Calculated properties

[PBEsol+DMFT] AsNb4P3 (space group C2): largest persistent d-electron local moment in the paramagnet = 0.065 μB, largest equal-time local magnetic moment of any d shell = 1.719 μB
[PBEsol+DMFT] Mg2Fe3P (magnesium iron phosphide) (space group R-3m), In incorporated on the Mg sublattice (In_Mg), 12.5% In (remark: not the ground state): largest persistent d-electron local moment in the paramagnet = 1.279 μB, largest equal-time local magnetic moment of any d shell = 2.042 μB
[PBEsol+DMFT] LiTiRhGe (lithium titanium rhodium germanide) (space group F-43m): largest persistent d-electron local moment in the paramagnet = 0.018 μB, largest equal-time local magnetic moment of any d shell = 1.608 μB
[PBEsol+DMFT] FeCo4Ni8 intermetallic (space group C2/m), at 8 GPa: largest persistent d-electron local moment in the paramagnet = 2.069 μB, largest equal-time local magnetic moment of any d shell = 2.487 μB